[PET-OMat, harmonic, at constant volume, on a structure that the potential relaxed and DFT didn't] monoclinic TiPdS2 (#12): harmonic heat capacity at 298 K by a learned potential = 91.6 J/(mol K)
[r2SCAN] tetragonal InPt9Cr2 (#123): energy above hull = 0.0 meV/atom, cohesive energy = 5.41 eV/atom, states at Fermi level = 0.92 per eV per atom, unenhanced Sommerfeld coefficient = 26.2 mJ/(mol K²), density = 17.88 g/cm³, formation energy with spin-orbit coupling = -0.347 eV/atom
[r2SCAN+DMFT at 600 K with a fixed double counting] Cr2Co3H6 (C2/m), double counting: fixed, bands: r2scan, kelvin: 600: magnetic ions' share of the states at the poorer edge of the gap by DMFT, taken as 0 if there is no gap or a wide band sets it = 0.00 %, electronic heat capacity coefficient by DMFT = 85 mJ/(mol K²)
[PBEsol+DMFT] tetragonal NbZr3CN3 (#123): electronic heat capacity coefficient γ = 7.264 mJ/(mol K²)